{"formula": "FeSi3O8", "sg": "P2", "xc": "r²SCANh", "r2SCANh band gap [eV]": 1.37, "offset of the lowest direct bandgap above the fundamental bandgap with the r2SCANh hybrid functional [eV]": 0.01}